DFT results

- Sr2CuIn3 (space group Cm, No. 8): DFT (r2SCAN) energy above hull 50 meV/atom, cohesive energy 2.90 eV/atom, states at Fermi level 0.60 per eV per atom, unenhanced Sommerfeld coefficient 8.46 mJ/(mol K²), density 5.88 g/cm³
- V2MnPd9 (space group P4/mmm, No. 123): DFT (r2SCAN) energy above hull 6 meV/atom, cohesive energy 4.43 eV/atom, states at Fermi level 0.71 per eV per atom, unenhanced Sommerfeld coefficient 20.0 mJ/(mol K²), density 10.51 g/cm³
- Sr2Mg3Bi4 (space group Cmce): r2SCAN+rVV10 energy above hull 63 meV/atom, cohesive energy 2.85 eV/atom, states at Fermi level 0.26 per eV per atom, unenhanced Sommerfeld coefficient 5.49 mJ/(mol K²), density 6.81 g/cm³, formation energy with spin-orbit coupling -0.670 eV/atom
- Ni2H (space group P-3m1): DFT (r2SCAN) energy above hull 43 meV/atom, cohesive energy 3.85 eV/atom, states at Fermi level 1.11 per eV per atom, unenhanced Sommerfeld coefficient 7.83 mJ/(mol K²), density 8.53 g/cm³